{"compound": "Ce2U3O10", "space_group": "P-1", "method": "r2SCAN+U", "energy above hull (E_hull) [meV per atom]": 6, "D(E_F) [per eV per atom]": 0.43, "bare Sommerfeld coefficient [mJ/(mol K²)]": 15.3, "density [g/cm³]": 9.37, "DOS at E_F with SOC [per eV per atom]": 0.47}
{"compound": "ZrRuZnIn", "space_group": "F-43m", "method": "PBEsol+DMFT", "γ_el [mJ/(mol K²)]": 9.380}
{"compound": "Zr6Rh7Al16", "space_group": "Fm-3m", "method": "DFT-r2SCAN", "energy above hull (E_hull) [meV per atom]": 0.0, "E_coh [eV per atom]": 5.37, "D(E_F) [per eV per atom]": 0.49, "bare Sommerfeld coefficient [mJ/(mol K²)]": 33.3, "density [g/cm³]": 6.11}
{"compound": "HfV2O6", "space_group": "C2/m", "method": "r2SCAN+U", "vibrational contribution to the entropy at 50 K [J/(mol K)]": 11.7, "vibrational contribution to the entropy at 100 K [J/(mol K)]": 41.4, "vibrational contribution to the entropy at 200 K [J/(mol K)]": 108.0, "vibrational contribution to the entropy at 298 K [J/(mol K)]": 166.5, "vibrational contribution to the entropy at 600 K [J/(mol K)]": 297.9, "vibrational contribution to the entropy at 1000 K [J/(mol K)]": 405.9}
{"compound": "LaAg2Zn", "space_group": "Cmcm", "method": "DFT-r2SCAN", "energy above hull (E_hull) [meV per atom]": 40, "E_coh [eV per atom]": 3.05, "D(E_F) [per eV per atom]": 0.68, "bare Sommerfeld coefficient [mJ/(mol K²)]": 6.36, "density [g/cm³]": 7.77}
{"compound": "Co2Ag2Cu", "space_group": "C2/m", "system": "(001) slab, 16.6 Å thick layer", "method": "PBEsol+DMFT", "γ_el [mJ/(mol K²)]": 102.60}
{"compound": "PdCu4Zn5", "space_group": "P4/mmm", "method": "DFT-r2SCAN", "energy above hull (E_hull) [meV per atom]": 12, "E_coh [eV per atom]": 2.90, "D(E_F) [per eV per atom]": 0.28, "bare Sommerfeld coefficient [mJ/(mol K²)]": 6.5, "density [g/cm³]": 8.95}
{"compound": "BaZn2In2", "space_group": "I4/mmm", "method": "DFT-r2SCAN", "energy above hull (E_hull) [meV per atom]": 35, "E_coh [eV per atom]": 2.37, "D(E_F) [per eV per atom]": 0.43, "bare Sommerfeld coefficient [mJ/(mol K²)]": 5.00, "density [g/cm³]": 6.56}
{"compound": "Ba3Rh4Ga4", "space_group": "I-43m", "method": "DFT-r2SCAN", "energy above hull (E_hull) [meV per atom]": 71, "E_coh [eV per atom]": 4.19, "D(E_F) [per eV per atom]": 0.77, "bare Sommerfeld coefficient [mJ/(mol K²)]": 19.8, "density [g/cm³]": 7.44}
{"compound": "3R-silver gallium oxide (AgGaO2)", "method": "DFT-PBEsol", "α_V/3 (300 K) [ppm/°C]": 7.941, "macroscopic Grüneisen parameter at room temperature": 1.296, "isobaric heat capacity C_p at room temperature [J/(mol K)]": 80.64, "entropy at 298.15 K [J/(mol K)]": 89.24}
{"compound": "titanium monoantimonide (TiSb)", "space_group": "Cmcm", "method": "DFT-r2SCAN", "energy above hull (E_hull) [meV per atom]": 32, "E_coh [eV per atom]": 4.15, "D(E_F) [per eV per atom]": 0.57, "bare Sommerfeld coefficient [mJ/(mol K²)]": 2.68, "density [g/cm³]": 6.91, "formation energy with SOC [eV per atom]": -0.534, "observed": "TiSb (P63/mmc): formation enthalpy = -140.6 kJ/mol (combustion calorimetry)"}
{"compound": "ZnGa2Se2S2", "space_group": "C2", "method": "DFT-r2SCAN", "C_V at 50 K [J/(mol K)]": 47.6, "C_V at 100 K [J/(mol K)]": 98.7, "C_V at 200 K [J/(mol K)]": 145.6, "C_V at 298 K [J/(mol K)]": 160.3, "C_V at 600 K [J/(mol K)]": 170.8, "C_V at 1000 K [J/(mol K)]": 172.9}